{"formula": "TlSrNbS4", "sg": "P21/m", "xc": "r²SCAN+rVV10", "Bader volume averaged over Tl sites [Å³]": 31.1, "Bader volume averaged over Sr sites [Å³]": 19.2, "Bader volume averaged over Nb sites [Å³]": 13.9, "Bader volume averaged over S sites [Å³]": 32.9}
{"formula": "PdCaGe3", "sg": "P2/m, #10", "xc": "DFT (r2SCAN)", "Bader volume averaged over Ca sites [Å³]": 14.0, "Bader volume averaged over Pd sites [Å³]": 21.7, "Bader volume averaged over Ge sites [Å³]": 21.7}
{"formula": "C8H14O2N2", "sg": "P-1, #2", "xc": "r²SCAN+rVV10", "Bader volume averaged over C sites [Å³]": 7.5, "Bader volume averaged over H sites [Å³]": 6.0, "Bader volume averaged over O sites [Å³]": 17.9, "Bader volume averaged over N sites [Å³]": 13.2}
{"formula": "Y3VPd12", "sg": "P4/mmm", "xc": "DFT (r2SCAN)", "Bader volume averaged over Y sites [Å³]": 13.1, "Bader volume averaged over V sites [Å³]": 10.4, "Bader volume averaged over Pd sites [Å³]": 17.9}
{"formula": "AgLaCaF6", "sg": "P3, #143", "xc": "DFT (r2SCAN)", "Bader volume averaged over Ag sites [Å³]": 19.1, "Bader volume averaged over Ca sites [Å³]": 11.4, "Bader volume averaged over La sites [Å³]": 16.5, "Bader volume averaged over F sites [Å³]": 12.8}
{"formula": "CuNi3Y2P4", "sg": "P-4m2, #115", "xc": "DFT (r2SCAN)", "Bader volume averaged over Y sites [Å³]": 14.1, "Bader volume averaged over Ni sites [Å³]": 12.0, "Bader volume averaged over Cu sites [Å³]": 12.0, "Bader volume averaged over P sites [Å³]": 17.1}
{"formula": "FeRbH4", "sg": "C2/m, #12", "xc": "DFT (r2SCAN)", "Bader volume averaged over Rb sites [Å³]": 28.7, "Bader volume averaged over Fe sites [Å³]": 11.4, "Bader volume averaged over H sites [Å³]": 8.7}
{"formula": "Zn2Ag10Ba", "sg": "Fmmm, #69", "xc": "DFT (r2SCAN)", "Bader volume averaged over Ba sites [Å³]": 25.2, "Bader volume averaged over Ag sites [Å³]": 19.5, "Bader volume averaged over Zn sites [Å³]": 14.5}
{"formula": "ZnRh5Mg2As2", "sg": "P4/mbm, #127", "xc": "DFT (r2SCAN)", "Bader volume averaged over Mg sites [Å³]": 5.8, "Bader volume averaged over Rh sites [Å³]": 19.4, "Bader volume averaged over Zn sites [Å³]": 12.8, "Bader volume averaged over As sites [Å³]": 15.3}
{"formula": "Ti3Ga5", "sg": "Cmcm", "xc": "DFT (r2SCAN)", "Bader volume averaged over Ti sites [Å³]": 11.4, "Bader volume averaged over Ga sites [Å³]": 17.9}
{"formula": "BiInZr", "sg": "P4/nmm, #129", "xc": "r²SCAN+rVV10", "Bader volume averaged over Zr sites [Å³]": 18.2, "Bader volume averaged over In sites [Å³]": 26.3, "Bader volume averaged over Bi sites [Å³]": 32.3}
{"formula": "gamma-Nb4N3", "xc": "DFT (r2SCAN)", "Bader volume averaged over Nb sites [Å³]": 13.1, "Bader volume averaged over N sites [Å³]": 10.3}
{"formula": "Ba2Mg16In", "sg": "R3m", "xc": "DFT (r2SCAN)", "Bader volume averaged over Ba sites [Å³]": 32.1, "Bader volume averaged over Mg sites [Å³]": 23.1, "Bader volume averaged over In sites [Å³]": 47.6}
{"formula": "Lu4Te4O26S4", "sg": "P-1, #2", "xc": "DFT (r2SCAN)", "Bader volume averaged over Lu sites [Å³]": 12.0, "Bader volume averaged over Te sites [Å³]": 19.4, "Bader volume averaged over S sites [Å³]": 3.3, "Bader volume averaged over O sites [Å³]": 15.9}
{"formula": "Ru4MoV5", "sg": "P4/mmm, #123", "xc": "DFT (r2SCAN)", "Bader volume averaged over V sites [Å³]": 9.5, "Bader volume averaged over Mo sites [Å³]": 16.8, "Bader volume averaged over Ru sites [Å³]": 17.8}
{"formula": "YNiRhGe2", "sg": "P4/nmm", "xc": "DFT (r2SCAN)", "Bader volume averaged over Y sites [Å³]": 15.0, "Bader volume averaged over Rh sites [Å³]": 18.7, "Bader volume averaged over Ni sites [Å³]": 14.9, "Bader volume averaged over Ge sites [Å³]": 16.8}
{"formula": "Zn2MgSr2", "sg": "Immm, #71", "xc": "DFT (r2SCAN)", "Bader volume averaged over Sr sites [Å³]": 23.0, "Bader volume averaged over Mg sites [Å³]": 22.0, "Bader volume averaged over Zn sites [Å³]": 38.2}
{"formula": "Rh9NiV2", "sg": "P4/mmm, #123", "xc": "DFT (r2SCAN)", "Bader volume averaged over V sites [Å³]": 9.0, "Bader volume averaged over Ni sites [Å³]": 10.6, "Bader volume averaged over Rh sites [Å³]": 14.6}
{"formula": "InNd3C", "sg": "Pm-3m, #221", "xc": "DFT (r2SCAN)", "Bader volume averaged over Nd sites [Å³]": 23.3, "Bader volume averaged over In sites [Å³]": 46.9, "Bader volume averaged over C sites [Å³]": 18.3}
{"formula": "TiZrSi2", "sg": "Pmn21, #31", "xc": "DFT (r2SCAN)", "Bader volume averaged over Zr sites [Å³]": 14.7, "Bader volume averaged over Ti sites [Å³]": 11.0, "Bader volume averaged over Si sites [Å³]": 19.6}
{"formula": "Cu3PdRh", "sg": "Cm, #8", "xc": "DFT (r2SCAN)", "Bader volume averaged over Rh sites [Å³]": 14.8, "Bader volume averaged over Pd sites [Å³]": 15.1, "Bader volume averaged over Cu sites [Å³]": 11.3}
{"formula": "C6H17BClN", "sg": "P21, #4", "xc": "r²SCAN+rVV10", "Bader volume averaged over C sites [Å³]": 8.6, "Bader volume averaged over H sites [Å³]": 6.4, "Bader volume averaged over B sites [Å³]": 2.6, "Bader volume averaged over N sites [Å³]": 8.1, "Bader volume averaged over Cl sites [Å³]": 30.7}
{"formula": "Sn2La8Ge", "sg": "C2/m, #12", "xc": "DFT (r2SCAN)", "Bader volume averaged over La sites [Å³]": 30.1, "Bader volume averaged over Sn sites [Å³]": 41.1, "Bader volume averaged over Ge sites [Å³]": 33.9}
{"formula": "NiNaH3", "sg": "Pm-3m, #221", "xc": "DFT (r2SCAN)", "Bader volume averaged over Na sites [Å³]": 7.6, "Bader volume averaged over Ni sites [Å³]": 12.2, "Bader volume averaged over H sites [Å³]": 6.4}
{"formula": "Cu4Pt", "sg": "I4/m, #87", "xc": "DFT (r2SCAN)", "Bader volume averaged over Pt sites [Å³]": 17.8, "Bader volume averaged over Cu sites [Å³]": 11.0}
{"formula": "C16H14N2OS2", "sg": "C2, #5", "xc": "r²SCAN+rVV10", "Bader volume averaged over C sites [Å³]": 10.4, "Bader volume averaged over H sites [Å³]": 6.3, "Bader volume averaged over O sites [Å³]": 17.7, "Bader volume averaged over N sites [Å³]": 21.8, "Bader volume averaged over S sites [Å³]": 25.5}
{"formula": "GdCl3·6H2O", "sg": "P2/c", "xc": "r²SCAN+rVV10", "Bader volume averaged over Gd sites [Å³]": 14.4, "Bader volume averaged over O sites [Å³]": 17.1, "Bader volume averaged over H sites [Å³]": 2.1, "Bader volume averaged over Cl sites [Å³]": 32.4}
{"formula": "Cu3Sc5", "sg": "P4/mmm, #123", "xc": "DFT (r2SCAN)", "Bader volume averaged over Sc sites [Å³]": 15.2, "Bader volume averaged over Cu sites [Å³]": 25.3}
{"formula": "Mg3Ti3In2", "sg": "Pm", "xc": "DFT (r2SCAN)", "Bader volume averaged over Mg sites [Å³]": 7.0, "Bader volume averaged over Ti sites [Å³]": 20.7, "Bader volume averaged over In sites [Å³]": 37.4}
{"formula": "PdNa6Cl8", "sg": "Fm-3m, #225", "xc": "DFT (r2SCAN)", "Bader volume averaged over Na sites [Å³]": 9.2, "Bader volume averaged over Pd sites [Å³]": 16.0, "Bader volume averaged over Cl sites [Å³]": 33.7}
{"formula": "TiTl2S4", "sg": "Pbca, #61", "xc": "r²SCAN+rVV10", "Bader volume averaged over Tl sites [Å³]": 27.9, "Bader volume averaged over Ti sites [Å³]": 9.1, "Bader volume averaged over S sites [Å³]": 25.5}
{"formula": "TaCuBi2O6", "sg": "P21/c, #14", "xc": "DFT (r2SCAN)", "Bader volume averaged over Bi sites [Å³]": 18.1, "Bader volume averaged over Cu sites [Å³]": 13.8, "Bader volume averaged over Ta sites [Å³]": 9.1, "Bader volume averaged over O sites [Å³]": 13.4}